Computed values

DFT (PBEsol) gives WAg2Ni2 (#12) a unit-cell volume of 138.4 Å³ and a number of formula units Z of 2.
DFT (PBEsol) predicts that CrSn4C5 (P3m1) has a unit cell volume of 148.9 Å³ and a number of atoms in the cell of 10.
PBE+U predicts that Eu3Co3Sb4 (#220) has a unit cell volume of 940.8 Å³ and a number of atoms in the cell of 40.
DFT (PBEsol) gives Hf3TiRh4P4 (#215) a unit cell volume of 200.1 Å³ and a number of formula units Z of 1.
DFT (PBEsol) gives L12 Pt3Fe (remark: not the ground state) a unit-cell volume (4 atoms) of 57.35 Å³.
DFT (PBEsol) gives SnGeS3Se (P1) a unit cell volume of 157.6 Å³ and a number of formula units Z of 1.
DFT (PBEsol) predicts that LiS (I4/mmm) has a cell volume (8 atoms) of 163.4 Å³ and a volume per atom of 20.43 Å³.
r²SCAN+rVV10 predicts that FeSnSe3 (#11) has a unit cell volume of 1945 Å³ and a number of atoms in the cell of 80.